r2SCAN+rVV10 gives P63/mmc Sm(0001) on I4/mcm Ta2Si(101) a work of separation of 3.23 J/m², a shortest distance across of 2.83 Å and a contact potential of -0.67 eV.
r2SCAN+rVV10 predicts that Ag2SO4(011) on a GaAs(110) substrate has a work of separation of 1.13 J/m², a shortest distance across of 1.97 Å and an interface dipole of -0.521 eV.
r2SCAN+rVV10 predicts that I4/mmm ZrAl3(001) on P-6m2 WC(10-10) has a work of separation of 4.58 J/m², a shortest distance across of 2.15 Å and a contact potential of -1.28 eV.
r2SCAN+rVV10 gives a W(110)/ZnAl2O4(001) (spinel type) stack (remark: this method failed a lab check: a work of adhesion's change between two substrates) a work of separation of 1.22 J/m², a work of adhesion (at most twice the metal's surface energy) of 1.22 J/m² and a contact angle of 134 degrees.
r2SCAN+rVV10 gives HfGe2(001) on a TiSi2(111) [Fddd] substrate a work of separation of 1.81 J/m², a shortest distance across of 2.40 Å and a contact potential of -0.18 eV.
r2SCAN+rVV10 gives Fm-3m GdSb(100) on Fm-3m Cu(100), fit 3 a work of separation of 1.90 J/m², a shortest distance across of 2.55 Å and a contact potential of -0.516 eV.
r2SCAN+rVV10 gives GeSb2Te4(0001) on a CaI2(0001) substrate a work of separation of 0.21 J/m², a shortest distance across of 4.21 Å and an interface dipole of 0.18 eV.
r2SCAN+rVV10 gives Fm-3m KCl(100) on P4mm PbTiO3(100) a work of separation of 0.41 J/m², a shortest distance across of 2.59 Å and an interface dipole of -0.50 eV.
r2SCAN+rVV10 predicts that Pm-3m ThRh3(111) on C2/c SnNb2O6(100) (remark: this method failed a lab check: work of separation) has a work of separation of 2.08 J/m².
r2SCAN+rVV10 predicts that Ta2N(10-10) on a Pt3Ge(101) substrate has a work of separation of 3.92 J/m², a shortest distance across of 2.17 Å and a contact potential of -1.18 eV.
r2SCAN+rVV10 predicts that Al(111) on a WTe2(001) substrate has a work of separation of 0.431 J/m², a shortest distance across of 3.08 Å and a contact potential of -0.529 eV.
r2SCAN+rVV10 gives Pd2Si(11-21) on a SnO2(101) substrate (remark: this method failed a lab check: work of separation) a work of separation of 2.08 J/m².
r2SCAN+rVV10 gives a Ru(0001)/TaN-ended TaN(11−21) (ε-TaN structure) stack a work of separation of 3.82 J/m², a work of adhesion (at most twice the metal's surface energy) of 3.82 J/m², a contact angle of 80 degrees and a spacing of 2.02 Å.
r2SCAN+rVV10 predicts that an In(101)/YF3(010) (β-YF3 type) stack (remark: this method failed a lab check: a work of adhesion's change between two substrates) has a work of separation of 0.260 J/m², a work of adhesion (at most twice the metal's surface energy) of 0.264 J/m² and a contact angle of 119 degrees.
r2SCAN+rVV10 predicts that GaP(110) on a triclinic HfZrO4(001) [baddeleyite (001)] substrate has a work of separation of 0.888 J/m², a shortest distance across of 1.89 Å and an interface dipole of -0.209 eV.
r2SCAN+rVV10 predicts that Bi4Se3(0001) on a TaTe2(20-1) substrate has a work of separation of 0.37 J/m², a shortest distance across of 3.49 Å and a contact potential of -0.72 eV.
r2SCAN+rVV10 predicts that Ti3Ge(110) on a Pd2Si(11-21) substrate has a work of separation of 3.10 J/m², a shortest distance across of 2.51 Å and a contact potential of -1.51 eV.
r2SCAN+rVV10 gives Fm-3m NbC(100) on P21/m Ta2Se3(10-1) a work of separation of 0.866 J/m², a shortest distance across of 2.76 Å and a contact potential of -0.854 eV.
r2SCAN+rVV10 gives P63/mmc MoS2(0001) on P63/mmc AgAlO2(10-10) a work of separation of 0.42 J/m², a shortest distance across of 2.99 Å and an interface dipole of 0.05 eV.
r2SCAN+rVV10 gives CuAu3(111) on a Pt2B(0001) substrate a work of separation of 3.48 J/m², a shortest distance across of 2.77 Å and a contact potential of -0.42 eV.
r2SCAN+rVV10 predicts that NiO(100) on a TiO2(100) [P4_2/mnm] substrate has a work of separation of 1.13 J/m², a shortest distance across of 1.95 Å and an interface dipole of -1.52 eV.
r2SCAN+rVV10 predicts that Pmmn Ag3Sn(100) on P42/nmc HfO2(101) (remark: this method failed a lab check: work of separation) has a work of separation of 0.700 J/m².
r2SCAN+rVV10 gives YH2(111) on a Cu(111) substrate a work of separation of 2.10 J/m², a shortest distance across of 1.80 Å and a contact potential of -2.06 eV.
r2SCAN+rVV10 gives P-4m2 InGaP2(100) [zincblende (110)] on Fm-3m CrN(100) a work of separation of 0.93 J/m², a shortest distance across of 2.34 Å and an interface dipole of 0.70 eV.
r2SCAN+rVV10 gives Sb2AsS2(20-1) on a FeAs2(001) substrate a work of separation of 1.00 J/m², a shortest distance across of 2.31 Å and an interface dipole of -0.25 eV.
r2SCAN+rVV10 predicts that Se(10-10) on a monoclinic BiVO4(11-1) substrate, fit 2 has a work of separation of 0.320 J/m², a shortest distance across of 3.00 Å and an interface dipole of -0.138 eV.
r2SCAN+rVV10 predicts that cubic CuI(110) on a CuInSe2(110) substrate has a work of separation of 0.730 J/m², a shortest distance across of 2.33 Å and an interface dipole of -0.155 eV.
r2SCAN+rVV10 gives WSe2(0001) on a MgB4(100) substrate a work of separation of 0.44 J/m² and a shortest distance across of 2.92 Å.
r2SCAN+rVV10 predicts that Fdd2 Sr3P4(110) on Pnma CaZrO3(010) has a work of separation of 1.19 J/m², a shortest distance across of 2.40 Å and an interface dipole of -0.08 eV.
r2SCAN+rVV10 gives α-W(100) on a NbC(100) substrate a work of separation of 6.40 J/m², a shortest distance across of 2.07 Å and a contact potential of 0.491 eV.
r2SCAN+rVV10 gives InAs(110) on an YNiSb(110) substrate a work of separation of 1.79 J/m², a shortest distance across of 2.47 Å and an interface dipole of 0.73 eV.
r2SCAN+rVV10 predicts that Hf2Si(001) on a Zr2Si(001) substrate has a work of separation of 5.03 J/m², a shortest distance across of 2.56 Å and a contact potential of -0.520 eV.